1. IrSbSe4 [C2/m]: r²SCAN + SOC (remark: The undoped crystal's own electrons and holes change the coefficient by 10 μV/K or more up to 10¹⁸ per cm³ at 600 K and up to 10¹⁹ at 900 K, and the second set's often at heavier doping and lower temperature too. Those values hang on the gap, and on giving electrons and holes the same relaxation time. r2SCAN usually makes a gap too narrow. HSE06 gives these bands a gap of 0.95 eV) intrinsic thermopower at room temperature 127 μV/K, intrinsic thermopower at 600 K 95 μV/K, intrinsic thermopower at 900 K 62 μV/K
2. HoBi2O4Cl [P4/mmm]: r²SCAN + SOC S_a (undoped, 900 K) -653 μV/K, intrinsic Seebeck coefficient along the c axis at 900 K -515 μV/K